Calculated properties

Cd₈Al (space group I4/mmm) / r²SCAN / unit cell volume (Z = 2): 382.2 Å³ / volume per atom: 21.23 Å³
Mg₃CdO₄ (space group P-6m2) / r²SCAN-L / unit cell volume: 99.16 Å³ / number of formula units Z: 1
Ti₃CN₂ (space group P-3m1) / GGA-PBE / unit cell volume (Z = 1): 58.65 Å³
K2Sr2AsP (space group P-4m2) / r²SCAN / unit cell volume: 209.9 Å³ / number of atoms in the cell: 6
tetragonal SrTiO₃ (space group I4/mcm) / HSE / unit cell volume (Z = 4): 236.8 Å³
Sc₅YO₉ (space group P3m1) / r²SCAN+rVV10 / unit cell volume (Z = 1): 169.9 Å³ / volume per atom: 11.32 Å³
ZrFe6Ge4 (space group R-3m) / r²SCAN / unit cell volume (hexagonal axes, Z = 3): 450.8 Å³
Yb₄SO₃ (space group Pm-3m) / MACE-MPA-0 (machine-learned potential) / unit cell volume: 126.3 Å³ / number of formula units Z: 1
La2Ni2Zn (space group C2/m) / OFR2 / unit cell volume (Z = 2): 197.3 Å³
ordered SrHgIn₀.₅Ga₂.₅ (space group C2) / r²SCAN / unit cell volume (20 atoms): 464.9 Å³ / volume per atom: 23.24 Å³
AcCdAsO (space group P4/nmm) / r²SCAN / unit cell volume: 177.6 Å³ / number of atoms in the cell: 8 / volume per atom: 22.19 Å³
NaLaPb₂O₆ (space group Amm2) / GGA-PBEsol / unit cell volume: 301.7 Å³ / number of atoms in the cell: 20